## trigonal MnSnTeO6 [P321, No. 150]
r2SCAN+U results
spin splitting between the valence band edges: 0.21 eV
E_CBM(opposite spin) − E_CBM: 0.08 eV